Simulation summary

When bcc Ru is calculated with PBE, the conventional cell volume is 28.45 Å³ and the number of atoms in the cell is 2. When InGaSb2 (indium gallium antimonide) (space group P3m1, No. 156) is calculated with PBE, the cell volume V is 133.0 Å³, the number of formula units Z is 1 and the volume per atom is 33.24 Å³. We ran PBEsol on rock salt AlAs (space group Fm-3m, No. 225) and found that its unit cell volume (Z = 4) is 144.3 Å³ and its volume per atom is 18.04 Å³. When TaNbN2 (tantalum niobium nitride) (space group Cm, No. 8) is calculated with r²SCAN, the cell volume (16 atoms) is 173.6 Å³ and the volume per atom is 10.85 Å³. When YAgSe2 (yttrium silver selenide) (space group C2, No. 5) is calculated with r²SCAN, the cell volume (8 atoms) is 200.2 Å³. When intermetallic RuAu3 (space group Cmmm, No. 65) is calculated with TPSS, the unit cell volume is 131.8 Å³ and the number of formula units Z is 2. When CdSe2Sn3Te2 (space group R3m, No. 160) is calculated with SCAN, the unit cell volume (hexagonal axes, Z = 3) is 692.4 Å³. We ran r2SCAN+rVV10 on Be3Ga7AlI16 (beryllium gallium aluminum iodide) (space group P1, No. 1) and found that its unit cell volume (27 atoms) is 953.9 Å³. When intermetallic CrRh5 (space group Amm2, No. 38) is calculated with r²SCAN, the cell volume V (Z = 2) is 159.9 Å³ and the volume per atom is 13.32 Å³. When intermetallic HfPd4Zn (space group F-43m, No. 216) is calculated with PBEsol, the cell volume is 383.0 Å³, the number of atoms in the cell is 24 and the volume per atom is 15.96 Å³. We ran MACE-MPA-0 (machine-learned potential) on intermetallic Rh3Ni2CuAl6 (space group C2/m, No. 12) and found that its unit-cell volume (24 atoms) is 312.5 Å³. We ran r²SCAN on Hf3Pt4 (space group R-3) and found that its volume of the conventional unit cell (hexagonal axes, 42 atoms) is 745.9 Å³. We ran r²SCAN on P2PtSi2 (space group C2/c, No. 15) and found that its conventional cell volume (Z = 8) is 688.0 Å³. We ran r²SCAN on Nb3N5 (space group Cmcm) and found that its unit-cell volume (32 atoms) is 410.9 Å³ and its volume per atom is 12.84 Å³. When GeIn2Na2S6 (space group Cc, No. 9) is calculated with BEEF-vdW, the volume of the conventional unit cell (Z = 4) is 1177 Å³ and the volume per atom is 26.75 Å³. When Na2MnSnS4 (space group I-4) is calculated with LDA, the unit cell volume is 376.0 Å³ and the number of formula units Z is 2.